Crystal, Symmetry, System, Functional, Remark, Result
θ-tantalum nitride, -, under uniaxial strain of +2.25% in the [1-100] direction, PBE, -, average DOS within approximately ±0.2 eV of the Fermi level 0.029 states/eV per atom; E(ε) − E(0) 9.303 meV atom⁻¹; uniaxial normal stress (compression negative) 12.10 GPa
Ag2Ge2Sr, "I4/mmm, no. 139", -, LDA, -, average DOS within approximately ±0.2 eV of the Fermi level 0.296 states/eV per atom
alpha-iron(111) surface, -, t_film = 8.9 Å, WC, -, average DOS within approximately ±0.2 eV of the Fermi level 1.267 states/eV per atom; spin polarization P close to the Fermi level 15.85 %; largest atomic spin magnetic moment 2.630 Bohr magnetons
ZrTiC, R3m, -, PBE, -, average DOS within approximately ±0.2 eV of the Fermi level 0.563 states/eV per atom; mean carrier speed at the Fermi energy 3.166 10⁵ m/s
B2 RhGa, Pm-3m, -, optB88-vdW, -, average DOS within approximately ±0.2 eV of the Fermi level 0.423 states/eV per atom; mean carrier speed at the Fermi energy 4.508 10⁵ m/s
purple plague (AuAl2), -, -, LDA (VWN), -, average DOS within approximately ±0.2 eV of the Fermi level 0.304 states/eV per atom; mean carrier speed at the Fermi energy 10.86 10⁵ m/s
Ba2N (dibarium nitride), "R-3m, no. 166", 2 GPa, r²SCAN+rVV10, -, average DOS within approximately ±0.2 eV of the Fermi level 0.596 states/eV per atom; mean carrier speed at the Fermi energy 2.939 10⁵ m/s
Ni3Hf2S2, R-3m, -, r2SCAN, -, average DOS within approximately ±0.2 eV of the Fermi level 0.593 states/eV per atom; VRH shear modulus G 62.37 GPa; Hill-averaged Young's modulus 163.9 GPa; c11 205.6 GPa; c12 92.35 GPa; c13 116.0 GPa
CsCl-type ruthenium monosilicide, -, -, revPBE, doubtful, average DOS within approximately ±0.2 eV of the Fermi level 0.142 states/eV per atom
C4NbTa2V, "P4/mmm, no. 123", -, PBE, -, average DOS within approximately ±0.2 eV of the Fermi level 0.460 states/eV per atom
Nb2InC MAX phase, P63/mmc, -, PBE, -, average DOS within approximately ±0.2 eV of the Fermi level 0.440 states/eV per atom
CNi2, "I4/mcm, no. 140", -, AM05, doubtful, average DOS within approximately ±0.2 eV of the Fermi level 0.377 states/eV per atom
In (indium), "I4/mmm, no. 139", -, PBE, -, average DOS within approximately ±0.2 eV of the Fermi level 0.469 states/eV per atom; mean carrier speed at the Fermi energy 14.35 10⁵ m/s
hcp technetium, -, -, LDA, -, average DOS within approximately ±0.2 eV of the Fermi level 1.003 states/eV per atom; mean carrier speed at the Fermi energy 5.458 10⁵ m/s
full-Heusler LuPd2Sn, -, -, optB88-vdW, -, average DOS within approximately ±0.2 eV of the Fermi level 0.462 states/eV per atom; mean carrier speed at the Fermi energy 5.764 10⁵ m/s; VRH shear modulus G 31.89 GPa; Hill-averaged Young's modulus 87.71 GPa; c11 138.0 GPa; c12 106.7 GPa
Zr2Ga, I4/mcm, on the lattice of Zr2Ni, r2SCAN, -, average DOS within approximately ±0.2 eV of the Fermi level 0.749 states/eV per atom; direction-averaged Drude plasma frequency 4.114 eV; unscreened plasma energy in the basal plane 3.635 eV; intraband plasma frequency ωp (E ∥ c) 4.933 eV; direction-averaged ρλ 12.89 10⁻¹⁶ Ω m²; basal-plane resistivity scaling figure of merit (ρ0λ) 15.73 10⁻¹⁶ Ω m²